LaPt3Al5 [Pnma, No. 62] by DFT (r2SCAN) -> electrons per atom (filled shells, La 5d) 2.2, band centre from the Fermi level (filled shells, La 5d) -2.68 eV, electrons per atom (filled shells, La 4f) 0.2, band centre from the Fermi level (filled shells, La 4f) -2.08 eV, electrons per atom (filled shells, Pt 5d) 9.0, band centre from the Fermi level (filled shells, Pt 5d) -4.20 eV